Simulation summary

* Ta2Cu2Be15 (space group R-3m): r2SCAN meta-GGA bulk modulus 156 GPa
* Mn3Fe4Co2Ni (space group Pmmm), (1 1 0) facet, 8.0 Å thick layer: vdW-DF2 (remark: doubtful) net moment 0.63 μB/atom
* MoO2 (100) [P21/c] grown on Si2N2O (010) [Cmc21], coincidence cell 3: r²SCAN+rVV10 (remark: this method failed a lab check: work of separation) work of separation 2.81 J/m²
* Cr3B4 (space group Immm): DFT (PBEsol) bulk modulus 319 GPa
* CsIn2NpCl6 (space group R3): HSE06 hybrid DFT calculated band gap 3.61 eV
* HfTiNb2 (space group F-43m): r2SCAN meta-GGA permittivity at 633 nm (ε1) -4.0, permittivity at 633 nm (ε2) 13
* YFe4P2 (space group P42/mnm): r2SCAN meta-GGA electrons per atom (filled shells, Y 4d) 2.4, band centre from the Fermi level (filled shells, Y 4d) -3.12 eV, electrons per atom (filled shells, Fe 3d) 6.7, band centre from the Fermi level (filled shells, Fe 3d) -2.86 eV, electrons per atom (filled shells, P 3p) 4.0, band centre from the Fermi level (filled shells, P 3p) -4.73 eV
* RbAgSe (space group P63/mmc): GAM (remark: doubtful: the gap is so narrow that the bands may be inverted) hole mass (harmonic mean over directions) 0.106 m_e
* LaAu4Sb (space group F-43m): r2SCAN meta-GGA interband ε2 (3 eV) 14, interband ε2 (5 eV) 6.9
* Cd5TeS4 (space group I-4m2): r²SCAN with spin–orbit coupling (remark: The undoped crystal's own electrons and holes change the coefficient by 10 μV/K or more up to 10¹⁸ per cm³ at 900 K, and the second set's often at heavier doping and lower temperature too. Those values hang on the gap, and on giving electrons and holes the same relaxation time. r2SCAN usually makes a gap too narrow. HSE06 gives these bands a gap of 1.21 eV) undoped Seebeck coefficient (a, 600 K) -316 μV/K, undoped Seebeck coefficient (a, 900 K) -186 μV/K, undoped Seebeck coefficient (c, 600 K) -736 μV/K, undoped Seebeck coefficient (c, 900 K) -510 μV/K
* Ca6Mg2N (space group Fm-3m): DFT (PBEsol) (remark: without LO-TO splitting) top optical phonon 322 cm-1
* Ti3SnB (space group Pm-3m): r2SCAN meta-GGA reflectance (450 nm) 52 %, reflectance (550 nm) 45 %, reflectance (633 nm) 48 %, reflectance (650 nm) 48 %
* Y6SbP3Se2 (space group C2/m): r2SCAN meta-GGA permittivity at 633 nm (ε1) 6.3, permittivity at 633 nm (ε2) 4.9
* Ho4NiB14 (space group P4/mnc): r2SCAN meta-GGA shear modulus 165 GPa, Young's modulus 386 GPa, Poisson ratio 0.17, density 7.49 g/cm³, hydrostatic bulk modulus 193 GPa, universal anisotropy index 0.08
* In2AlF9 (space group P321): r2SCAN meta-GGA (remark: signs depend on the cell's orientation) electrons' part of the Pockels coefficient (r41) 0.00 pm/V, electrons' part of the Pockels coefficient (r11) 0.09 pm/V
* HfNiP (space group P-6m2): r2SCAN meta-GGA states at the Fermi level 0.54 per eV per atom
* zircon (ZrSiO4), Zr_i defect, growth conditions giving the lowest defect formation energy: r²SCAN with HSE06 band edges formation energy with Fermi level in mid gap 4.06 eV
* Li3N (10-10) [P6/mmm] with a CdZnTe2 (100) [P-4m2] [zincblende (110)] overlayer: r²SCAN+rVV10 with HSE06 band edges valence offset (film less substrate) -0.57 eV, conduction offset (film less substrate) -1.05 eV
* Pt2CuAl (space group P4/mmm): SevenNet-0 (machine-learned potential) volume 14.2 Å³/atom
* HoRh2Ge2 (space group I4/mmm): r2SCAN meta-GGA reflectance (450 nm) 44 %, reflectance (550 nm) 51 %, reflectance (633 nm) 53 %, reflectance (650 nm) 54 %
* BaTm2ZnO5 (space group Pnma): revPBE+D3 electronic permittivity 4.48
* FrSrSb (space group P4/nmm): r²SCAN+rVV10 nearest neighbours (Sr–Sb) 3.32 Å, nearest neighbours (Fr–Sb) 3.89 Å
* Hf5RhSb2 (space group I4/mcm): r2SCAN meta-GGA electrons per atom (filled shells, Sb 5p) 3.6, band centre from the Fermi level (filled shells, Sb 5p) -4.02 eV
* HgCd3Te4 (space group P-43m), Fe_Cd defect: r²SCAN+rVV10 with HSE06 band edges zero phonon line (electron capture at charge +1) 0.83 eV, relaxation energy (electron capture at charge +1) 0.14 eV, mean phonon energy (electron capture at charge +1) 16 meV, lower bound on the Huang Rhys factor (electron capture at charge +1) 8.8, classical barrier to nonradiative capture (electron capture at charge +1) 0.82 eV, emission peak if radiative (electron capture at charge +1) 0.69 eV
* ZrTa2Ir9 (space group P4/mmm): r2SCAN meta-GGA absorption of a small sphere in water (400 to 700 nm) 6.3 μm²/μm³, absorption of a small sphere in water (700 to 1350 nm) 4.4 μm²/μm³
* Ti2S (space group Pnnm), O_i defect: r2SCAN meta-GGA binding energy of one added O atom 4.91 eV, volume that one added O atom takes up 1.8 Å³, change of the cell's net moment with one O atom added 0.00 μB
* Y2Ni4Ge3Si (space group P-4m2): r2SCAN meta-GGA (remark: metallic, and in good metals electrons carry most of the heat) bulk over shear modulus 2.27, longitudinal sound speed 5.58 km/s, transverse sound speed 2.94 km/s, mean sound speed 3.28 km/s, Debye temperature 393 K, minimum lattice thermal conductivity 1.0 W/(m K)
* Mg3VO4 (space group P2/c): r²SCAN+U mean on site force constant (Mg) 184 N/m, mean on site force constant (V) 266 N/m, mean on site force constant (O) 198 N/m
* Ta22.6Al8.4O69 glass: r²SCAN with HSE06's shift (remark: a learned potential made the glass) calculated Tauc gap 4.754 eV, refractive index at 633 nm 1.991
* YCr2Si2 (space group I4/mmm): r2SCAN meta-GGA states at the Fermi level per eV per atom of its element (Y 4d) 0.44, states at the Fermi level per eV per atom of its element (Cr 3d) 0.57, states at the Fermi level per eV per atom of its element (Si 3p) 0.20
* Rb2OsBr6 (space group I4/mmm): r²SCAN+rVV10 net moment 0.00 μB/atom
* PdTe2–1L PdS2 interface: r²SCAN+rVV10 unrelaxed work of separation 0.307 J/m², spacing 3.118 Å, work function of the contact 4.801 eV, change of vacuum level on adding the sheet -0.069 eV